DFT results

Task: estimate the r²SCAN+U result for orthorhombic Bi1 Cr1 O9 Se3 [P2$_1$2$_1$2$_1$].
Answer: magnetic moment 0.0 μB/atom

Q: What does DFT (r2SCAN) give for orthorhombic Ca1 Fe2 N1 P1 [Cmcm]?
A: The magnetic moment is 0.0 μB/atom.

Q: What does DFT (r2SCAN) give for trigonal Ag3 Ga1 O5 Si1 [P$\bar{3}$m1]?
A: The magnetic moment is 0.0 μB/atom.

Q: What does r²SCAN+rVV10 give for monoclinic Cs$_2$Ag$_2$Ni(SCN)$_6$·2H$_2$O [P2$_1$/c]?
A: The magnetic moment is 0.1 μB/atom.

Task: estimate the DFT (r2SCAN) result for cubic Al2 B6 Ni21 [Fm$\bar{3}$m].
Answer: magnetic moment 0.1 μB/atom

Task: estimate the DFT-LDA result for orthorhombic Al8 Co4 Ir1 Ni2 Pt1 [Fmm2] (in the Ru$_4$IrPtNi$_2$Al$_8$ lattice).
Answer: magnetic moment 0.1 μB/atom

Task: estimate the DFT-LDA result for monoclinic Np1 Si1 [P2$_1$/m] (biaxial ε$_∥$ = +3%, (100) plane).
Answer: magnetic moment 0.0 μB/atom

Q: What does r²SCAN+rVV10 give for orthorhombic Ce1 Cu1 Eu1 Se2 Te1 [Cmcm]?
A: The magnetic moment is 1.3 μB/atom.